Within r2SCAN+U, TlCrP₂O₇ [P2₁/c] is found to have an average frequency weighted by the Tl partial VDOS of 49 cm^-1, an average frequency weighted by the Cr partial VDOS of 317 cm^-1, an average frequency weighted by the P partial VDOS of 642 cm^-1 and an average frequency weighted by the O partial VDOS of 522 cm^-1.

Within r2SCAN, M-LiTa₃O₈ is found to have an average frequency weighted by the Li partial VDOS of 270 cm^-1, an average frequency weighted by the Ta partial VDOS of 176 cm^-1 and an average frequency weighted by the O partial VDOS of 466 cm^-1.

kyanite (Al2SiO5) [P-1] was studied in r2SCAN, where its average frequency weighted by the Al partial VDOS equals 427 cm^-1, its average frequency weighted by the Si partial VDOS equals 601 cm^-1 and its average frequency weighted by the O partial VDOS equals 556 cm^-1.

Within r2SCAN, PdGe₂ [Fm3̄m] is found to have an average frequency weighted by the Pd partial VDOS of 111 cm^-1 and an average frequency weighted by the Ge partial VDOS of 138 cm^-1.

Within r2SCAN+rVV10, BSeF [R3m] is found to have an average frequency weighted by the B partial VDOS of 665 cm^-1, an average frequency weighted by the Se partial VDOS of 188 cm^-1 and an average frequency weighted by the F partial VDOS of 327 cm^-1.

pyrite-type MgTe₂ was studied in r2SCAN+rVV10, where its average frequency weighted by the Mg partial VDOS equals 200 cm^-1 and its average frequency weighted by the Te partial VDOS equals 102 cm^-1.

Within r2SCAN, Hf(CN₂)₂ [Pbcn] is found to have an average frequency weighted by the Hf partial VDOS of 146 cm^-1, an average frequency weighted by the C partial VDOS of 867 cm^-1 and an average frequency weighted by the N partial VDOS of 591 cm^-1.

Sm₃BeCrS₇ [P6₃] was studied in r2SCAN, where its average frequency weighted by the Sm partial VDOS equals 105 cm^-1, its average frequency weighted by the Be partial VDOS equals 470 cm^-1, its average frequency weighted by the Cr partial VDOS equals 229 cm^-1 and its average frequency weighted by the S partial VDOS equals 244 cm^-1.

Within r2SCAN+rVV10, RbNbOBr₄ [C2] is found to have an average frequency weighted by the Rb partial VDOS of 74 cm^-1, an average frequency weighted by the Nb partial VDOS of 211 cm^-1, an average frequency weighted by the O partial VDOS of 428 cm^-1 and an average frequency weighted by the Br partial VDOS of 109 cm^-1.

Within r2SCAN+rVV10, vacancy-ordered double perovskite Rb₂TiCl₆ is found to have an average frequency weighted by the Rb partial VDOS of 65 cm^-1, an average frequency weighted by the Ti partial VDOS of 244 cm^-1 and an average frequency weighted by the Cl partial VDOS of 167 cm^-1.

Within r2SCAN+U, AgMnO₂ [C2/m] is found to have an average frequency weighted by the Ag partial VDOS of 118 cm^-1, an average frequency weighted by the Mn partial VDOS of 272 cm^-1 and an average frequency weighted by the O partial VDOS of 440 cm^-1.

Within r2SCAN, MgMn₂S₄ [P2/m] is found to have an average frequency weighted by the Mg partial VDOS of 241 cm^-1, an average frequency weighted by the Mn partial VDOS of 173 cm^-1 and an average frequency weighted by the S partial VDOS of 238 cm^-1.

Within r2SCAN, monoclinic ZrMo₂O₈ [C2/c] is found to have an average frequency weighted by the Zr partial VDOS of 216 cm^-1, an average frequency weighted by the Mo partial VDOS of 287 cm^-1 and an average frequency weighted by the O partial VDOS of 456 cm^-1.

Within r2SCAN, LiNdGeO₄ [Pbcn] is found to have an average frequency weighted by the Li partial VDOS of 405 cm^-1, an average frequency weighted by the Nd partial VDOS of 145 cm^-1, an average frequency weighted by the Ge partial VDOS of 296 cm^-1 and an average frequency weighted by the O partial VDOS of 443 cm^-1.